Computed values

When IrLi4O4 in I4/m is calculated with HSE06 (remark: not the ground state), the conventional cell volume is 188.8 Å³, the number of formula units Z is 2 and the volume per atom is 10.49 Å³.
When MgNb2O4 in Pnnm is calculated with r2SCAN, the conventional cell volume (14 atoms) is 156.1 Å³ and the volume per atom is 11.15 Å³.
We ran r2SCAN on MgCu2Zn9 in I41/amd and found that its conventional cell volume is 705.6 Å³ and its number of atoms in the cell is 48.
We ran r2SCAN on Li2Be2PBi in P4mm and found that its conventional cell volume (Z = 1) is 96.37 Å³.
We ran WC on CNNbV in P-6m2 and found that its conventional cell volume (4 atoms) is 46.22 Å³.
When O2PbSn in P4mm is calculated with LDA, the conventional cell volume is 72.05 Å³, the number of formula units Z is 1 and the volume per atom is 18.01 Å³.
We ran vdW-DF-C09 on Si2Ta2W in P4/mbm and found that its conventional cell volume (10 atoms) is 151.9 Å³.
When AlZr5 in Cmmm is calculated with HSE06, the conventional cell volume (Z = 2) is 261.6 Å³ and the volume per atom is 21.80 Å³.